Simulation summary

With r2SCAN, we obtain for disodium tin trioxide (space group C2/c, monoclinic) an rms displacement of O along the a axis at 298 K of 0.074 Å, a √⟨u_b²⟩ of O at 298 K of 0.074 Å and an rms displacement of O along c at 298 K of 0.077 Å.